Computed values

## tetragonal ScMgCo4B4 in P4/mmm, No. 123
DFT-r2SCAN results
3d-projected local density of states at the Fermi level per eV per scandium atom: 0.66
3d-projected local density of states at the Fermi level per eV per cobalt atom: 0.62
2p-projected local density of states at the Fermi level per eV per boron atom: 0.21

## orthorhombic Mn2SiB2 in Cmmm, No. 65
DFT-r2SCAN results
bulk modulus: 176 GPa

## tetragonal Tl4GaI5 in I4, No. 79
r2SCAN+rVV10 results
minimum gallium–iodine bond distance d_min: 3.28 Å
minimum thallium–iodine bond distance d_min: 3.44 Å

## monoclinic ZnSnSbAs in Cc, No. 9, C_As, at the allowed chemical potentials that minimize its formation energy
r2SCAN+rVV10 with HSE06 band edges results
defect formation energy of the 0 charge state for EF at the valence band edge: 2.52 eV
defect formation energy of the -1 charge state for EF at the valence band edge: 2.53 eV

## interface of GaAs0.125Sb0.875 with AlAs, coherently strained to (001)-oriented In0.43Ga0.57As
HSE06+SOC results
conduction band offset of the second layer with respect to the first layer: -0.257 eV
valence band offset of the first layer with respect to the second layer: 1.30 eV
computed bandgap of the first layer: 0.675 eV
computed bandgap of the second layer: 1.71 eV

## ε-Ag3Sn, +1% (100) biaxial strain
DFT-PBEsol results
N(E) within ~0.2 eV of EF: 0.284 states/eV per atom
E_strained − E_unstrained: 1.385 meV atom⁻¹
mean in-plane stress σ∥ (positive = tensile): 1.188 GPa

## hexagonal Sc3Co2In3 in P-62m, No. 189
r2SCAN+SOC results
orbital magnetic moment of scandium with spins along [210]: -0.003 μ_B
orbital magnetic moment of cobalt with spins along [210]: 0.062 μ_B
Sc orbital moment for magnetization along the c axis: -0.002 μ_B
Co orbital moment for magnetization along the c axis: 0.074 μ_B

## DyIr2Si2 in I4/mmm
DFT-r2SCAN results
resistivity × MFP, worst axis: 20.5 ×10⁻¹⁶ Ω m²

## rhombohedral NaCrSe2 in R-3m, No. 166, T = 300 K
DFT-r2SCAN results
intragrain lattice thermal conductivity along a for a grain size of 100 nm: 7.3 W/m-K
single-grain lattice thermal conductivity κl (b axis, 100 nm grain): 7.3 W/m-K
κL along c in a single 100 nm grain: 2.5 W/m-K

## MnPd14Pt in Amm2
DFT-r2SCAN results
ΔHf: -0.10 eV/atom

## monoclinic Ba3CuTi2O8 in C2/m, No. 12
DFT-HSE06 results
largest unsigned sphere-projected magnetic moment among copper sites: 0.78 μ_B

## orthorhombic Ag2SiO3(001) covered by tetragonal AgTaF6(110)
r2SCAN+rVV10 results
work of separation per unit area: 0.77 J/m^2
shortest nearest-neighbor distance across the interface: 2.15 Å
interface dipole potential step ΔV: 0.23 eV

## orthorhombic Al2STe2 in Imm2, No. 44
TPSS results
computed E_gap: 2.60 eV

## cubic AgMn4Se8 in F-43m, No. 216
DFT-r2SCAN results
total magnetic moment per atom: 1.00 Bohr magnetons per atom

## CsSnF2Br in Cm, neutral F vacancy, 35-atom cell, from the pure elements
DFT-PBEsol results
formation energy: 4.76 eV

## rhombohedral ErBiO3 in R3c, No. 161
r2SCANh results
remark: without LO-TO splitting
highest phonon wavenumber at q = 0 (without LO–TO splitting): 645 cm⁻¹

## tetragonal arsenic(V) oxide, Cu_i
r2SCAN with HSE06 band edges results
remark: further charges may be stable
emission FWHM at 300 K for electron capture in charge state +2: 0.55 eV

## wurtzite AlP in P63mc, -1.5% biaxial strain in the (0001) plane
GLLB-SC results
orientationally averaged effective hole mass (harmonic average): 0.491 mₑ

## CaFe2Si2 in I4/mmm, (101) surface, ending in half a plane of Ca over Fe
DFT-r2SCAN results
on-site magnetic moment μ of the outermost Fe atoms: 2.44 μ_B

## orthorhombic MgHg2Te3 in Imm2, No. 44, temperature: 300
DFT-r2SCAN results
lattice thermal conductivity along the most conductive direction at 300 K (BTE, r2SCAN): 0.89 W/m-K
directionally averaged lattice thermal conductivity κl at 300 K for a monoisotopic composition (Peierls–Boltzmann equation, r2SCAN): 0.75 W/m-K
fractional four-phonon contribution to the inverse lifetime of heat-carrying phonons at 300 K from Boltzmann transport theory at the r2SCAN level: 32.5 %
Λ at κ_cum/κL = 0.5 (r2SCAN phonon BTE, 300 K): 44.3 nm
r2SCAN-BTE κl ∥ a at 300 K: 0.89 W/m-K
lattice thermal conductivity along the b axis at 300 K (BTE, r2SCAN): 0.58 W/m-K

## tetragonal TaV2Ga in P4/mmm, No. 123
DFT-r2SCAN results
absorption cross section per particle volume (C_abs/V) for a small sphere immersed in water, 400 to 700 nm: 11 μm²/μm³
absorption cross section per particle volume (C_abs/V) for a small sphere immersed in water, 700 to 1350 nm: 3.3 μm²/μm³

## monoclinic CuScTe2 in C2/m, No. 12
r2SCAN+rVV10 results
main component Vzz of the EFG tensor at Cu: 0.55 ×10²¹ V/m²
η of the EFG at Cu: 0.23
unsigned quadrupole coupling constant (QCC) of Cu: 2.91 MHz
highest Cu NQR frequency: 1.47 MHz
main component Vzz of the EFG tensor at Sc: 0.32 ×10²¹ V/m²
η of the EFG at Sc: 0.70

## monoclinic potassium nitrite (KNO2) in Cm, No. 8
DFT-r2SCAN results
stiffness matrix element C44: 8.4 GPa
stiffness matrix element C55: 11.2 GPa
stiffness matrix element C66: 2.9 GPa
stiffness matrix element C15: 8.6 GPa
stiffness matrix element C25: -5.4 GPa
stiffness matrix element C35: 0.7 GPa

## monoclinic Rb3PaNp2Se6 in C2/m, No. 12
r2SCAN+rVV10 results
resistivity × MFP, worst axis: 196 ×10⁻¹⁶ Ω m²
transport spin polarisation: 100 %